Formula	Symmetry	Functional	Result
In2Ag3Ge	P6/mmm	DFT (PBEsol)	cell volume 129.1 Å³; number of formula units Z 1
Ga10Zn5Se12S8	I-42m	r²SCAN+rVV10	cell volume 1560 Å³; number of atoms in the cell 70
baddeleyite-type TaON	-	hybrid DFT (HSE06)	cell volume 127.2 Å³; number of atoms in the cell 12; volume per atom 10.60 Å³
Co9WTi2	R3m	revTPSS	cell volume (hexagonal axes, Z = 3) 396.7 Å³; volume per atom 11.02 Å³
GaRbBrCl2	P1	PET-OMat-S (machine-learned potential)	cell volume (Z = 2) 372.6 Å³
TiTaSi4	F222	DFT (PBEsol)	cell volume 338.6 Å³; number of formula units Z 4; volume per atom 14.11 Å³
Sn2Ge3Si3	Amm2	revTPSS	cell volume 396.1 Å³; number of atoms in the cell 16
half-Heusler NiLuSb	F-43m	MACE-MPA-0 (machine-learned potential)	cell volume 244.9 Å³; number of atoms in the cell 12
Ni5PtFe2	Pmmm	SevenNet-0 (machine-learned potential)	cell volume (8 atoms) 93.05 Å³
MoSSe	P-6m2	PET-OMAD-S+D3(BJ) (machine-learned potential)	cell volume (6 atoms) 104.5 Å³
Sc4Ga3N7	Cm	DFT (PBEsol)	cell volume (28 atoms) 295.1 Å³
SnHf5N8	R-3m	DFT (PBE)	cell volume (hexagonal axes) 562.7 Å³; number of atoms in the cell 42
In2Cu2Sb	P-3m1	DFT (PBEsol)	cell volume 101.3 Å³; number of formula units Z 1
SnRh3Sc4	Amm2	DFT (r2SCAN)	cell volume 296.0 Å³; number of atoms in the cell 16; volume per atom 18.50 Å³
InAlGa3AsSb4	Cm	DFT (r2SCAN)	cell volume 574.7 Å³; number of formula units Z 2
VZr3N	C2/m	DFT (r2SCAN)	cell volume 355.7 Å³; number of formula units Z 4; volume per atom 17.78 Å³